When AgAsF6 (R-3m) is calculated with r²SCAN, the cell volume (hexagonal axes) is 303.1 Å³, the number of atoms in the cell is 24 and the volume per atom is 12.63 Å³.
When Ba8O23Pd8 (P-1) is calculated with r2SCAN+U, the cell volume V is 1200 Å³, the number of formula units Z is 2 and the volume per atom is 15.39 Å³.
When CoO6Si2Sr (C2/c) is calculated with r2SCAN+U, the volume of the conventional unit cell is 466.4 Å³, the number of formula units Z is 4 and the volume per atom is 11.66 Å³.
We ran rSCAN on cubic perovskite HfO3Sr and found that its unit cell volume (5 atoms) is 68.88 Å³.
We ran r2SCAN+rVV10 on In3AsTe3 (Cm) and found that its cell volume V is 469.3 Å³ and its number of atoms in the cell is 14.
We ran r²SCAN on CaAu5 (F-43m) and found that its volume of the conventional unit cell is 473.5 Å³ and its number of formula units Z is 4.
We ran rev-vdW-DF2 on Y2HfP3 (P-3m1) and found that its volume of the conventional unit cell is 123.8 Å³ and its number of atoms in the cell is 6.
We ran r²SCAN on Pb3SeTe2 (Immm) and found that its unit-cell volume is 396.7 Å³ and its number of formula units Z is 2.
When I2Na6OS (Fm-3m) is calculated with MACE-MPA-0 (machine-learned potential), the unit cell volume is 994.9 Å³ and the number of atoms in the cell is 40.
When face-centered cubic Ni is calculated with r²SCAN, the unit-cell volume (4 atoms) is 42.08 Å³.
We ran r²SCAN on AgNi2Si (Fm-3m) and found that its unit cell volume (16 atoms) is 196.7 Å³.
When AgIn3K2Se6 (C2/c) is calculated with HSEsol, the cell volume (96 atoms) is 2857 Å³.